Computed values

When Br₂ClTl in P1, no. 1 is calculated with r2SCAN+D3(BJ), the lowest zone-center optical phonon frequency (negative if imaginary) is 35.53 cm-1.
We ran r2SCAN meta-GGA on Sc2ZrZn8 in Immm and found that its V_zz at the Sc nucleus is 1.35 ×10²¹ V/m², its (V_xx − V_yy)/V_zz at the Sc site is 0.77, its absolute value of the nuclear quadrupole coupling constant of scandium is 7.19 MHz, its highest pure quadrupole resonance frequency of scandium is 1.44 MHz, its V_zz at the Zr nucleus is 7.56 ×10²¹ V/m² and its (V_xx − V_yy)/V_zz at the Zr site is 0.61.